Computed values

1. Zr5GeSb3 (P63/mcm, hexagonal): r²SCAN energy above the convex hull 0.0 meV/atom, atomisation energy per atom 5.33 eV/atom, D(EF) 0.49 per eV per atom, bare Sommerfeld coefficient 10.35 mJ/(mol K²), ρ 7.78 g/cc, SOC-corrected formation energy -0.893 eV/atom
2. LaAgZn2 (F-43m, cubic): r²SCAN energy above the convex hull 124 meV/atom, atomisation energy per atom 2.66 eV/atom, D(EF) 0.40 per eV per atom, bare Sommerfeld coefficient 3.72 mJ/(mol K²), ρ 7.44 g/cc
3. Mo2CoNi6 (C2/m, monoclinic): r²SCAN energy above the convex hull 97 meV/atom, atomisation energy per atom 4.83 eV/atom, D(EF) 0.99 per eV per atom, bare Sommerfeld coefficient 20.97 mJ/(mol K²), ρ 9.65 g/cc
4. La6RuGa2 (P-62m, hexagonal): r²SCAN energy above the convex hull 37 meV/atom, atomisation energy per atom 4.36 eV/atom, D(EF) 0.93 per eV per atom, bare Sommerfeld coefficient 19.80 mJ/(mol K²), ρ 6.80 g/cc
5. CaGaSn (P63/mmc): r²SCAN energy above the convex hull 0.0 meV/atom, atomisation energy per atom 3.32 eV/atom, D(EF) 0.10 per eV per atom, bare Sommerfeld coefficient 0.69 mJ/(mol K²), ρ 4.95 g/cc, SOC-corrected formation energy -0.596 eV/atom
6. Mg3Cu4Ga2 (C2/m, monoclinic): r²SCAN energy above the convex hull 94 meV/atom, atomisation energy per atom 3.07 eV/atom, D(EF) 0.24 per eV per atom, bare Sommerfeld coefficient 5.04 mJ/(mol K²), ρ 5.39 g/cc
7. Sr2MnPt4Si3 (P-4m2, tetragonal): r²SCAN energy above the convex hull 46 meV/atom, atomisation energy per atom 5.29 eV/atom, D(EF) 0.37 per eV per atom, bare Sommerfeld coefficient 8.7 mJ/(mol K²), ρ 9.73 g/cc, SOC-corrected formation energy -0.918 eV/atom
8. Pt9CuSn2 (P4/mmm, tetragonal): r²SCAN energy above the convex hull 24 meV/atom, atomisation energy per atom 5.41 eV/atom, D(EF) 0.78 per eV per atom, bare Sommerfeld coefficient 22.0 mJ/(mol K²), ρ 18.15 g/cc, SOC-corrected formation energy -0.254 eV/atom
9. Li3Pu3VS8 (R-3m, rhombohedral): r²SCAN energy above the convex hull 29 meV/atom, atomisation energy per atom 4.58 eV/atom, D(EF) 0.49 per eV per atom, bare Sommerfeld coefficient 17.2 mJ/(mol K²), ρ 5.49 g/cc, SOC-corrected formation energy -1.729 eV/atom
10. LaMnRu (Imma, orthorhombic): r²SCAN energy above the convex hull 72 meV/atom, atomisation energy per atom 4.64 eV/atom, D(EF) 0.68 per eV per atom, bare Sommerfeld coefficient 4.80 mJ/(mol K²), ρ 8.12 g/cc
11. La3Ga2Ge2 (C2/m, monoclinic): r²SCAN energy above the convex hull 29 meV/atom, atomisation energy per atom 4.48 eV/atom, D(EF) 0.53 per eV per atom, bare Sommerfeld coefficient 8.82 mJ/(mol K²), ρ 6.41 g/cc
12. MgRuP (P4/nmm): r²SCAN energy above the convex hull 51 meV/atom, atomisation energy per atom 4.44 eV/atom, D(EF) 0.52 per eV per atom, bare Sommerfeld coefficient 3.63 mJ/(mol K²), ρ 5.55 g/cc
13. Sr6Pd3Pt (P21/m, monoclinic): r²SCAN energy above the convex hull 70 meV/atom, atomisation energy per atom 3.41 eV/atom, D(EF) 0.41 per eV per atom, bare Sommerfeld coefficient 9.6 mJ/(mol K²), ρ 5.25 g/cc, SOC-corrected formation energy -0.518 eV/atom
14. ScMg2Au6 (C2/c, monoclinic): r²SCAN energy above the convex hull 59 meV/atom, atomisation energy per atom 3.66 eV/atom, D(EF) 0.36 per eV per atom, bare Sommerfeld coefficient 7.65 mJ/(mol K²), ρ 13.15 g/cc, SOC-corrected formation energy -0.561 eV/atom
15. Ca2ZnGa4Al3 (P-4m2, tetragonal): r²SCAN energy above the convex hull 45 meV/atom, atomisation energy per atom 3.15 eV/atom, D(EF) 0.19 per eV per atom, bare Sommerfeld coefficient 4.6 mJ/(mol K²), ρ 4.25 g/cc
16. WOs3 (P63/mmc, hexagonal): r²SCAN energy above the convex hull 0.0 meV/atom, atomisation energy per atom 8.13 eV/atom, D(EF) 0.79 per eV per atom, bare Sommerfeld coefficient 7.48 mJ/(mol K²), ρ 21.68 g/cc, SOC-corrected formation energy -0.058 eV/atom